Sc2Ge2Se5 [Cm] was studied in GW (G0W0 from r2SCAN), where its calculated widest gap near the Fermi level equals 1.501 eV and its calculated gap between filled and empty levels equals 1.501 eV.
cubic NbTaTiZr [F-43m] was studied in r2SCAN, where its site moments (Zr) equals 0.22 μB, its site moments (Ti) equals 1.14 μB, its site moments (Ta) equals 0.22 μB and its site moments (Nb) equals -0.48 μB.
Within HSE06, orthorhombic CuHoCaS3 [Cmcm] (remark: 4f levels left out) is found to have a calculated band gap of 2.17 eV.
Within r2SCAN+U, monoclinic VCsHP3O10 [C2/c] is found to have a nearest neighbours (H–O) of 1.19 Å, a nearest neighbours (P–O) of 1.50 Å, a nearest neighbours (V–O) of 1.97 Å and a nearest neighbours (Cs–O) of 3.09 Å.
Within optB86b-vdW, CdHg3O4 [Pm] (-2% biaxial strain in the (010) plane) is found to have a calculated band gap of 0.54 eV.
Within r2SCAN+U+rVV10, monoclinic CoCaRbCl5 [C2/c] is found to have an electron mass (along b) of 12 m_e, an electron mass (at 18° from the normal to the bc plane) of 17 m_e and an electron mass (at 18° from c) of 33 m_e.
Within r2SCAN+U, orthorhombic Fe6Y2Sr4O15 [Fmm2] is found to have a hole mass (along a) of 11 m_e.
Within r2SCAN+rVV10, the trigonal Mg3Si2Se6(10-11) surface [P-31c] is found to have a surface energy of 0.75 J/m².
the triclinic K2CdCr2O8·2H2O(01-1) surface [P-1] (KH termination above O, from the bulk band edges) was studied in HSE06, where its surface electron affinity equals 2.64 eV.
Within PBEsol, tetragonal Al3Pt2 [I4/mmm] (at the lattice parameters of Co2Al3) (remark: without LO-TO splitting) is found to have a highest zone-center phonon frequency of 451 cm⁻¹.
R-3m RbHoO2(0001) on I-42d MgGeP2(100), fit 2 was studied in r2SCAN+rVV10, where its work of separation equals 0.414 J/m², its shortest distance across equals 3.50 Å and its interface dipole equals -4.00 eV.
Within r2SCAN with HSE06 band edges, an antimony-on-tin substitution (Sb_Sn) in tetragonal SnMgAg2S4 [P-42m] is found to have a unpaired electrons (charge +1) of 0.00, a unpaired electrons (charge 0) of 1 and a unpaired electrons (charge -1) of 0.00.
orthorhombic CuTi5 [Cmmm] (at the lattice parameters of V5Cu) was studied in r2SCAN, where its lowest optical phonon at the zone centre (negative if imaginary) equals 125.6 cm⁻¹.
monoclinic ZnMg3Si2O8 [Cm] (uniaxial strain ε = +2% along [001]) was studied in HSE06+BSE, where its binding energy of the lowest direct exciton equals 0.660 eV and its refractive index at 589 nm with excitons equals 1.855.
Within r2SCAN, tetragonal CuCaO2 [P4/mmm] is found to have an energy above hull of 8 meV/atom, a cohesive energy of 4.92 eV/atom and a density of 4.84 g/cm³.
orthorhombic Cu2PdNi [Pmmn] was studied in r2SCAN, where its quadrupole coupling size (Pd) equals 44.4 MHz, its highest NQR line (Pd) equals 12.8 MHz, its field gradient Vzz (Cu) equals 0.58 ×10²¹ V/m², its field gradient's asymmetry (Cu) equals 0.14, its quadrupole coupling size (Cu) equals 3.07 MHz and its highest NQR line (Cu) equals 1.54 MHz.